{"formula": "NaBaBO₃", "sg": "No. 12", "xc": "vdW-DF3-opt2", "volume of the unit cell (24 atoms) [Å³]": 321.7}
{"formula": "Co₄Pd₃Ni", "sg": "No. 71", "xc": "r2SCAN meta-GGA", "volume of the conventional unit cell [Å³]": 200.5, "number of formula units Z": 2}
{"formula": "Ge3Sn5", "sg": "Cm", "xc": "DFT (PBE)", "unit cell volume [Å³]": 536.5, "number of atoms in the cell": 16}
{"formula": "TlY₃Te₂", "sg": "No. 71", "xc": "r2SCAN+rVV10", "volume of the conventional unit cell (12 atoms) [Å³]": 351.5, "volume per atom [Å³]": 29.29}
{"formula": "AlV₃O₉", "sg": "No. 15", "xc": "r2SCAN meta-GGA", "unit-cell volume (Z = 4) [Å³]": 756.1}
{"formula": "TiSeN2S", "sg": "I-4m2", "xc": "DFT (PBEsol)", "unit-cell volume [Å³]": 140.6, "number of formula units Z": 2}
{"formula": "Zr₂HfO₆", "sg": "No. 71", "xc": "SevenNet-l3i5 (machine-learned potential)", "cell volume V [Å³]": 202.0, "number of formula units Z": 2}
{"formula": "Sr₂RuNbO₆", "sg": "No. 123", "xc": "SevenNet-0 (machine-learned potential)", "conventional cell volume (10 atoms) [Å³]": 132.3}
{"formula": "Hg₂Zn₅S₇", "sg": "No. 119", "xc": "r2SCAN+D4+SOC", "conventional cell volume [Å³]": 586.6, "number of formula units Z": 2, "volume per atom [Å³]": 20.95}
{"formula": "VAu7", "sg": "Fm-3m", "xc": "r2SCAN+rVV10", "volume of the unit cell [Å³]": 545.9, "number of formula units Z": 4, "volume per atom [Å³]": 17.06}
{"formula": "La₃Ru₈B₆", "sg": "No. 69", "xc": "r2SCAN meta-GGA", "conventional cell volume (68 atoms) [Å³]": 954.0}
{"formula": "Fe₂CoPd", "sg": "No. 123", "xc": "DFT (PBEsol)", "volume of the conventional unit cell (Z = 1) [Å³]": 48.45, "volume per atom [Å³]": 12.11}
{"formula": "Sr4Hf3TiO11", "sg": "Pm", "xc": "HSE06 hybrid DFT", "unit-cell volume (Z = 1) [Å³]": 267.2}
{"formula": "Ti₂RuSi₂", "sg": "No. 12", "xc": "r2SCAN meta-GGA", "unit cell volume [Å³]": 146.6, "number of formula units Z": 2, "volume per atom [Å³]": 14.66}
{"formula": "α-AgGaO₂", "sg": "No. 166", "xc": "r2SCAN meta-GGA", "cell volume V (hexagonal axes, 12 atoms) [Å³]": 143.6}
{"formula": "Ca₃Pt₃Ga", "sg": "No. 63", "xc": "revTPSS", "unit cell volume (28 atoms) [Å³]": 606.8}